DFT results

Ga6Cs2Ge3Te14 (P-3m1) / r²SCAN+rVV10 / conventional cell volume 848.5 Å³ / number of formula units Z 1
Y6WO12 (R-3) / DFT (r2SCAN) / unit cell volume (hexagonal axes, 57 atoms) 769.5 Å³
Rb3AsF6Cl2 (C2/m) / DFT (r2SCAN) / unit cell volume (Z = 2) 589.7 Å³ / volume per atom 24.57 Å³
PdFe3Li3O8 (R-3m) / DFT-PBEsol / cell volume V (hexagonal axes, 45 atoms) 440.7 Å³